Simulation summary

DFT-r2SCAN run on orthorhombic NaLiAu (Pnma) finished: unit cell volume = 245.9 Å³, number of formula units Z = 4
r2SCAN+SOC run on trigonal MgYRh2Si2 (P-3m1) finished: unit cell volume (6 atoms) = 100.6 Å³
CHGNet 0.3.0 (machine-learned potential) run on GaAl3N4 (P3m1) finished: unit cell volume = 87.01 Å³, number of formula units Z = 1, volume per atom = 10.88 Å³
r2SCAN+D4 run on rhombohedral Sr3Bi2S4Te2 (R-3m) finished: unit cell volume (hexagonal axes) = 979.6 Å³, number of formula units Z = 3